Within r2SCAN, Rh$_{6}$CaGe$_{4}$ (P-6m2) is found to have a shear elastic modulus of 77.5 GPa, a Young's modulus of 204 GPa, a Poisson ratio of 0.32, a density of 9.29 g cm⁻³, a B of 184 GPa and an A$_{U}$ of 0.17.

Within HSE06, Au9CuAg2 (Cmmm) is found to have a density of electronic states g(E) within roughly 0.4 eV on either side of the Fermi level of 0.228 states/eV per atom.

VCo$_{4}$NiS$_{8}$ (R3m) was studied in r2SCAN+U and HSE06, where its longitudinal piezoelectric e constant maximised over direction equals 0.49 C/m², its longitudinal d$_{max}$ equals 4.9 pC/N, its largest shear component of the piezoelectric strain tensor equals 10.4 pC/N, its hydrostatic d coefficient magnitude equals 2.3 pC/N, its largest longitudinal open-circuit electric field per unit uniaxial stress equals 37.4 mV m/N and its highest thickness coupling coefficient k_t² equals 1.1 %.

Within r2SCAN, ordered ScTa$_{0.5}$Nb$_{0.5}$C$_{2}$ (P2/m) is found to have a shear elastic modulus of 182 GPa, a Young's modulus of 435 GPa, a Poisson ratio of 0.20, a density of 7.29 g cm⁻³, a B of 239 GPa and an A$_{U}$ of 0.03.